orthorhombic Au4Pd3Sr2 in Fmmm, orthorhombic / r²SCAN / average QTAIM atomic volume of Sr: 17.1 Å³ / average QTAIM atomic volume of Pd: 18.5 Å³ / average QTAIM atomic volume of Au: 23.2 Å³